DFT results

trigonal CoBr2 in P-3m1; RPBE; Co spin moment: 2.50 μ_B; vs experiment: ordered moment 2.8 μB (hexagonal, for Co, neutron diffraction)